Computed values

r2SCAN gives BaPbF4 (I41/amd) a density of 6.29 g/cm³, an energy above competing phases of 5 meV/atom and a cohesive energy of 4.76 eV/atom.

r2SCAN predicts that Li4Sc2Si2O9 (P1) has a density of 2.56 g/cm³, an energy above competing phases of 128 meV/atom and a cohesive energy of 5.83 eV/atom.